{"compound": "Y(BH4)3", "space_group": "Fm-3c", "system": "interstitial Y, in equilibrium with the phases into which the crystal would decompose", "method": "r2SCAN with HSE06 band edges", "remark": "further charges may be stable", "formation energy with Fermi level at valence band top (charge +3) [eV]": -6.82, "formation energy with Fermi level at valence band top (charge +2) [eV]": -4.26, "formation energy with Fermi level at valence band top (charge 0) [eV]": 4.48}
{"compound": "Ba2BiInS5(021) surface", "space_group": "Cmc21, No. 36", "method": "r2SCAN+rVV10", "surface energy [J/m²]": 0.7}
{"compound": "MgAm2VO6", "space_group": "C2/m, No. 12", "method": "r2SCAN+U", "magnetisation [T]": 1.31}
{"compound": "Pt4AgZn5", "space_group": "P4/mmm, No. 123", "method": "r2SCAN", "electrons per atom (filled shells, Pt 5d)": 9.3, "band centre from the Fermi level (filled shells, Pt 5d) [eV]": -3.49, "electrons per atom (filled shells, Ag 4d)": 9.9, "band centre from the Fermi level (filled shells, Ag 4d) [eV]": -5.47, "electrons per atom (filled shells, Zn 3d)": 10, "band centre from the Fermi level (filled shells, Zn 3d) [eV]": -7.56}
{"compound": "CsRbSiS3", "space_group": "C2/m, No. 12", "method": "r2SCAN+rVV10 shifted to the HSE06 gap", "onset of direct absorption at 1 per μm [eV]": 4.44, "calculated onset above band gap [eV]": 0.45, "onset of direct absorption at 10 per μm [eV]": 4.94, "direct absorption at 589 nm [per μm]": 0.00, "efficiency of an ideal solar cell 0.5 μm thick by direct absorption [%]": 0.0}
{"compound": "CdSb4Te4", "space_group": "P-3m1, No. 164", "method": "r2SCAN+D4", "volume [Å³ per atom]": 31}
{"compound": "CuRuO(AsO4)", "space_group": "P-1, No. 2", "method": "HSE06", "sizes of the largest moments within atomic spheres (Cu) [μB]": 0.65, "sizes of the largest moments within atomic spheres (Ru) [μB]": 0.54, "sizes of the largest moments within atomic spheres (O) [μB]": 0.15}
{"compound": "NaBiPb2O6", "space_group": "C2/m", "method": "PBEsol", "volume [Å³ per atom]": 17}
{"compound": "Nb6WPt", "space_group": "I4/mmm", "method": "r2SCAN", "permittivity at 633 nm (ε1)": -11, "permittivity at 633 nm (ε2)": 31}
{"compound": "BaWO4 (barium tungstate)", "space_group": "Cmcm, No. 63", "system": "free carriers (electrons)", "method": "r2SCAN+SOC", "Seebeck coefficient at 300 K (doping 1e+18 per cm³) [μV/K]": -460, "Seebeck coefficient at 300 K (doping 1e+19 per cm³) [μV/K]": -267, "Seebeck coefficient at 300 K (doping 1e+20 per cm³) [μV/K]": -109, "Seebeck coefficient at 300 K (doping 1e+21 per cm³) [μV/K]": -65}
{"compound": "Cu2Ga2Te3S", "space_group": "C2", "system": "holes", "method": "r2SCAN+SOC", "remark": "The undoped crystal's own electrons and holes change the coefficient by 10 μV/K or more up to 10¹⁸ per cm³ at 900 K, and the second set's often at heavier doping and lower temperature too. Those values hang on the gap, and on giving electrons and holes the same relaxation time. r2SCAN usually makes a gap too narrow. HSE06 gives these bands a gap of 1.36 eV", "Seebeck coefficient at 300 K (doping 1e+18 per cm³) [μV/K]": 428, "Seebeck coefficient at 300 K (doping 1e+19 per cm³) [μV/K]": 246, "Seebeck coefficient at 300 K (doping 1e+20 per cm³) [μV/K]": 111, "Seebeck coefficient at 300 K (doping 1e+21 per cm³) [μV/K]": 45}
{"compound": "Fe3TiO6", "space_group": "Cm", "method": "r2SCAN+U", "energy of formation [eV per atom]": -2.0}
{"compound": "NaAgMgSiTe4", "space_group": "I-4, No. 82", "method": "PBEsol", "elastic constant C33 [GPa]": 29.36, "elastic constant C44 [GPa]": 9.68, "Poisson's ratio (Hill average)": 0.391, "longitudinal speed of sound in a polycrystal [km/s]": 3.046, "transverse speed of sound in a polycrystal [km/s]": 1.288, "elastic Debye temperature [K]": 136.5}
{"compound": "Ga2SbS4", "space_group": "P4/nnc, No. 126", "method": "r2SCAN shifted to the HSE06 gap", "refractive index at 589 nm (across c)": 2.89, "refractive index at 589 nm (along c)": 2.73}
{"compound": "Ga4SeS3", "space_group": "C2/m, No. 12", "system": "2D slab, 2-layer slab", "method": "r2SCAN+D3(BJ)-ATM", "cleavage energy [J/m²]": 0.2}
{"compound": "Na2Sc2VO6", "space_group": "C2/m, No. 12", "method": "r2SCAN+U", "volume [Å³ per atom]": 12}